lutetium(III) fluoride (LuF₃) in P3̄m1 by PET-OMat-S (machine-learned potential) -> cell volume (Z = 1) 55.30 Å³
Cd₃Se₂Te₃Zn₂ in R3m by LDA -> cell volume (hexagonal axes) 859.6 Å³, number of formula units Z 3
ordered Zn₀.₅Hg₀.₅Se in P3m1 by SevenNet-l3i5+D3(BJ) (machine-learned potential) -> cell volume (8 atoms) 208.6 Å³, volume per atom 26.08 Å³
hcp elemental thallium by revPBE -> cell volume (2 atoms) 67.52 Å³, volume per atom 33.76 Å³
Fe₃GeMg₂ in R3̄m by PBE -> cell volume (hexagonal axes) 259.7 Å³, number of atoms in the cell 18, volume per atom 14.43 Å³
Be₂GeLiPb in P4/nmm by PBE -> cell volume 170.3 Å³, number of formula units Z 2
Cl₄CuK₂ in P4/mmm by r²SCAN+rVV10 (remark: not the ground state) -> cell volume (Z = 1) 197.3 Å³
BaFe₂O₈V₂ in P1 by PBE+U -> cell volume (13 atoms) 178.5 Å³
CuPt-ordered In₀.₅Ga₀.₅As in R3m by r2SCAN -> cell volume (hexagonal axes, 12 atoms) 307.5 Å³
C₃HfMoTi in Imm2 by PBEsol -> cell volume (12 atoms) 128.1 Å³
Na5Cl4Br in R-3m by LDA -> cell volume (hexagonal axes) 645.0 Å³, number of formula units Z 3, volume per atom 21.50 Å³
HfIn₂Y in P4/mmm by MS-B86bl -> cell volume (Z = 1) 95.76 Å³
Au5BO4 in P21/c by r2SCAN -> cell volume (80 atoms) 1175 Å³
BiPtSc in F4̄3m by r2SCAN -> cell volume 273.0 Å³, number of atoms in the cell 12
Rb6Sn2O3Br4 in P-3m1 by r²SCAN+rVV10 -> cell volume (Z = 1) 440.1 Å³
GaO₂SY in P4mm by SevenNet-0 (machine-learned potential) -> cell volume 79.87 Å³, number of formula units Z 1